## 4H-SiC, magnesium substituting for silicon next to a native carbon interstitial
HSE06 results
remark: Mg_Si–C_i can rearrange into a lower defect
E_b (positive means attraction) for E_F at midgap: 2.21 eV
E_b (positive means attraction) for E_F at the CBM: 0.00 eV
E_b (positive means attraction) for neutral pair from neutral constituents: 3.51 eV